Calculated properties

Calculations on Nb5Pb (Cmmm) with OFR2 yield a cell volume (12 atoms) of 221.8 Å³. With r²SCAN, we obtain for Ba2AgAl (R3m) a cell volume (hexagonal axes) of 519.8 Å³ and a number of atoms in the cell of 12.